r2SCAN+rVV10 gives HgAsP in No. 20 (temperature: 300) a lattice thermal conductivity along the c axis at 300 K (BTE, r2SCAN) of 1.49 W m-1 K-1.
DFT (r2SCAN) gives AlMoO4 in C2/m (temperature: 300) a lattice thermal conductivity along the c axis at 300 K (BTE, r2SCAN) of 21.68 W m-1 K-1.